r²SCAN run on Li2BeB2O5 (C2/c, #15) finished: electron density-of-states effective mass = 0.71 m0, effective density of states at the conduction band edge at 300 K = 1.5e+19 cm^-3, CB1–CB2 separation = 0.93 eV, hole effective mass = 5.5 m0, m_dh* = 9.4 m0, effective density of states for holes at T = 300 K = 7.2e+20 cm^-3
HSE06 run on NaInI2 (R3m, #160) finished: calculated electronic band gap = 2.65 eV
r2SCAN with HSE06 band edges run on AgBi3O2(PO4)2 (P1, #1), V(Bi) center, at (0.18, 0.59, 0.07), Wyckoff 1a finished: (-2/-3) charge transition level above the VBM = 1.59 eV, (-2/-3) charge transition level below the CBM = 2.13 eV
r²SCAN run on Sr2YCu2AlO7 (Ima2, #46), T = 300 K finished: median velocity of phonons carrying heat along the worst-conducting direction = 2.7 km s⁻¹, κ-weighted median phonon lifetime for transport along the least conductive direction = 13 ps